- K2MgH4 [I4/mmm]: DFT (PBE) unit cell volume (Z = 2) 222.6 Å³
- CsSb2Se4 [P-1]: MACE-MPA-0+D3(BJ) (machine-learned potential) unit cell volume 428.3 Å³, number of atoms in the cell 14
- Cs2Hg3Br8 [C2/m]: r2SCAN+rVV10 unit cell volume (Z = 2) 1012 Å³
- BeCd2O3 [Cmc2_1]: r2SCAN+D3(BJ)-ATM unit cell volume (Z = 4) 287.1 Å³